First-principles data

Task: estimate the r²SCAN+rVV10 with HSE06 band edges result for F on O's site in C2H6O2 [P212121] (site 4a at 0.23 0.51 0.65).
Answer: ZPL (e⁻ capture at q = +1) 3.94 eV and classical energy barrier to non-radiative electron capture by the defect in charge state +1 0.06 eV